Simulation summary

Calculations on Sr2AgAu6Si (space group C2/m) with r2SCAN yield an average interband ε₂ between 800 and 2500 nm of 40.

With r2SCAN+rVV10, we obtain for Mg2CdHgTe4 (space group P3m1) a formation enthalpy of -0.67 eV/atom.